Ca(HSO4)2·H2O [P2/c]
functional: r²SCAN+rVV10
total magnetic moment: 0.00 μB/formula unit

Mn2VTe5 [P1]
functional: r²SCAN+rVV10
total magnetic moment: 9.14 μB/formula unit

Li9Si2B2 [P-3m1]
functional: DFT (PBE)
total magnetic moment: 0.00 μB/formula unit

Ta2Fe3Ni4 [C2/m]
functional: vdW-DF-cx
remark: another spin order may be lower
total magnetic moment: 6.15 μB/formula unit

CuNbOCl4 [P4/n]
functional: r²SCAN+rVV10
total magnetic moment: 0.00 μB/formula unit

LaRu3Ga2 [P6/mmm]
functional: DFT (r2SCAN)
total magnetic moment: 2.35 μB/formula unit

Cu8CrO6 [P63cm]
functional: PBE+U
remark: another spin order may be lower
total magnetic moment: 2.01 μB/formula unit

Mn3N [P-4m2]
functional: DFT (r2SCAN)
total magnetic moment: 0.00 μB/formula unit

Zr6N7 [C2/m]
functional: DFT (r2SCAN)
total magnetic moment: 0.00 μB/formula unit

CuNpO4 [P21/c]
functional: DFT (r2SCAN)
total magnetic moment: 0.00 μB/formula unit

RhNi4 [I4/mmm]
functional: LDA+SOC
total magnetic moment: 2.90 μB/formula unit

TiNb4S4 [P-1]
functional: DFT (r2SCAN)
total magnetic moment: 0.00 μB/formula unit